First-principles data

| compound | space group | method | result |
|---|---|---|---|
| Y<sub>2</sub>Ni<sub>16</sub>Ga | R3m, no. 160 | r2SCAN | energy above hull 29 meV/atom; cohesive energy 4.72 eV/atom; states at Fermi level 1.06 per eV per atom; unenhanced Sommerfeld coefficient 47.3 mJ/(mol K²); density 8.39 g/cm³ |
| CsCa<sub>3</sub>Cu<sub>4</sub>Cl<sub>12</sub> | R32, no. 155 | r2SCAN+U+rVV10 | energy above hull 100 meV/atom; states at Fermi level 0.66 per eV per atom; unenhanced Sommerfeld coefficient 31.2 mJ/(mol K²); density 2.72 g/cm³ |
| Y<sub>2</sub>Ni<sub>4</sub>Al<sub>3</sub> | Cmce, no. 64 | r2SCAN | energy above hull 51 meV/atom; cohesive energy 4.74 eV/atom; states at Fermi level 0.56 per eV per atom; unenhanced Sommerfeld coefficient 11.79 mJ/(mol K²); density 5.81 g/cm³ |
| Ni<sub>4</sub>GaAl | C2/m, no. 12 | r2SCAN | energy above hull 90 meV/atom; cohesive energy 4.51 eV/atom; states at Fermi level 0.55 per eV per atom; unenhanced Sommerfeld coefficient 7.74 mJ/(mol K²); density 8.09 g/cm³ |
| Ta<sub>4</sub>GaC<sub>2</sub>As | P-6m2, no. 187 | r2SCAN | energy above hull 38 meV/atom; cohesive energy 7.20 eV/atom; states at Fermi level 0.28 per eV per atom; unenhanced Sommerfeld coefficient 5.28 mJ/(mol K²); density 13.04 g/cm³; formation energy with spin-orbit coupling -0.599 eV/atom |
| Ag<sub>4</sub>MnSe<sub>4</sub> | I-42m, no. 121 | r2SCAN | energy above hull 82 meV/atom; cohesive energy 2.99 eV/atom; states at Fermi level 0.21 per eV per atom; unenhanced Sommerfeld coefficient 4.50 mJ/(mol K²); density 6.58 g/cm³ |
| FrPtTl | C2/m, no. 12 | r2SCAN | energy above hull 30 meV/atom; states at Fermi level 0.48 per eV per atom; unenhanced Sommerfeld coefficient 3.39 mJ/(mol K²); density 9.96 g/cm³; formation energy with spin-orbit coupling -0.159 eV/atom |
| Cs3CuHg2Cl9 | P-3m1 | r2SCAN+rVV10 | energy above hull 24 meV/atom; cohesive energy 2.80 eV/atom; states at Fermi level 0.12 per eV per atom; unenhanced Sommerfeld coefficient 4.2 mJ/(mol K²); density 4.81 g/cm³; formation energy with spin-orbit coupling -1.476 eV/atom |
| Ta<sub>3</sub>NbV<sub>8</sub> | P3m1, no. 156 | r2SCAN | energy above hull 0.0 meV/atom; cohesive energy 5.76 eV/atom; states at Fermi level 0.80 per eV per atom; unenhanced Sommerfeld coefficient 22.6 mJ/(mol K²); density 9.66 g/cm³; formation energy with spin-orbit coupling -0.120 eV/atom |
| AgNi<sub>3</sub>O<sub>2</sub>F<sub>6</sub> | P-3m1, no. 164 | r2SCAN+U | energy above hull 218 meV/atom; states at Fermi level 0.22 per eV per atom; unenhanced Sommerfeld coefficient 6.4 mJ/(mol K²); density 4.77 g/cm³ |
| Co5IrGa6 | Cmmm | r2SCAN | energy above hull 24 meV/atom; cohesive energy 4.21 eV/atom; states at Fermi level 0.27 per eV per atom; unenhanced Sommerfeld coefficient 7.8 mJ/(mol K²); density 10.35 g/cm³; formation energy with spin-orbit coupling -0.223 eV/atom |
| La<sub>3</sub>Pd<sub>3</sub>In<sub>2</sub>Sn | Amm2, no. 38 | r2SCAN | energy above hull 0.0 meV/atom; cohesive energy 4.50 eV/atom; states at Fermi level 0.64 per eV per atom; unenhanced Sommerfeld coefficient 13.59 mJ/(mol K²); density 8.31 g/cm³; formation energy with spin-orbit coupling -0.925 eV/atom |
| La<sub>2</sub>PdSn<sub>4</sub> | Amm2, no. 38 | r2SCAN | energy above hull 7 meV/atom; cohesive energy 4.37 eV/atom; states at Fermi level 0.39 per eV per atom; unenhanced Sommerfeld coefficient 6.44 mJ/(mol K²); density 7.43 g/cm³; formation energy with spin-orbit coupling -0.800 eV/atom |
| Ag<sub>7</sub>Au<sub>5</sub> | C2/m, no. 12 | r2SCAN | energy above hull 35 meV/atom; cohesive energy 3.14 eV/atom; states at Fermi level 0.26 per eV per atom; unenhanced Sommerfeld coefficient 7.3 mJ/(mol K²); density 13.73 g/cm³; formation energy with spin-orbit coupling -0.034 eV/atom |
| Yb2CdPb | Fm-3m | r2SCAN | energy above hull 0.0 meV/atom; cohesive energy 2.57 eV/atom; states at Fermi level 0.47 per eV per atom; unenhanced Sommerfeld coefficient 4.44 mJ/(mol K²); density 10.12 g/cm³; formation energy with spin-orbit coupling -0.585 eV/atom |
| Sr<sub>8</sub>As<sub>2</sub>P<sub>3</sub> | Cmmm, no. 65 | r2SCAN+rVV10 | energy above hull 77 meV/atom; cohesive energy 3.68 eV/atom; states at Fermi level 0.19 per eV per atom; unenhanced Sommerfeld coefficient 5.9 mJ/(mol K²); density 3.82 g/cm³ |
| ThCu<sub>3</sub>Al<sub>2</sub> | Cmmm, no. 65 | r2SCAN | energy above hull 0.0 meV/atom; cohesive energy 4.56 eV/atom; states at Fermi level 0.34 per eV per atom; unenhanced Sommerfeld coefficient 4.86 mJ/(mol K²); density 8.05 g/cm³; formation energy with spin-orbit coupling -0.425 eV/atom |
| Hf3ZnO | Cmcm | r2SCAN | energy above hull 40 meV/atom; cohesive energy 5.91 eV/atom; states at Fermi level 0.51 per eV per atom; unenhanced Sommerfeld coefficient 6.00 mJ/(mol K²); density 12.67 g/cm³; formation energy with spin-orbit coupling -1.227 eV/atom |
| Ba<sub>2</sub>PtSi<sub>3</sub> | Fmmm, no. 69 | r2SCAN | energy above hull 14 meV/atom; cohesive energy 4.71 eV/atom; states at Fermi level 0.54 per eV per atom; unenhanced Sommerfeld coefficient 7.68 mJ/(mol K²); density 6.00 g/cm³; formation energy with spin-orbit coupling -0.745 eV/atom |
| RhPd<sub>3</sub>Cu<sub>2</sub> | P4/mmm, no. 123 | r2SCAN | energy above hull 44 meV/atom; cohesive energy 4.29 eV/atom; states at Fermi level 0.57 per eV per atom; unenhanced Sommerfeld coefficient 8.10 mJ/(mol K²); density 11.12 g/cm³ |
| NaCl-type thorium monoantimonide (ThSb) | - | r2SCAN+rVV10 | energy above hull 0.0 meV/atom; cohesive energy 5.66 eV/atom; states at Fermi level 0.73 per eV per atom; unenhanced Sommerfeld coefficient 3.44 mJ/(mol K²); density 9.18 g/cm³; formation energy with spin-orbit coupling -1.089 eV/atom |
| Pt12Zn3Ge | P4/mmm | r2SCAN | energy above hull 21 meV/atom; cohesive energy 5.12 eV/atom; states at Fermi level 0.82 per eV per atom; unenhanced Sommerfeld coefficient 30.9 mJ/(mol K²); density 18.22 g/cm³; formation energy with spin-orbit coupling -0.307 eV/atom |
| YZr | Pmmn, no. 59 | r2SCAN | energy above hull 88 meV/atom; cohesive energy 4.82 eV/atom; states at Fermi level 1.11 per eV per atom; unenhanced Sommerfeld coefficient 5.22 mJ/(mol K²); density 5.39 g/cm³ |
| K2AgMnBr6 | C2/m | r2SCAN+U+rVV10 | energy above hull 25 meV/atom; states at Fermi level 0.12 per eV per atom; unenhanced Sommerfeld coefficient 2.9 mJ/(mol K²); density 4.12 g/cm³ |